According to WC, the (101) surface of W6Mo [#139] (9.4 Å film) has a work function φ of 3.64 eV.
According to r²SCAN, the (0001) surface of CoNi7 [#187] (CoNi3 termination above 4 Ni) has a work function φ of 5.06 eV.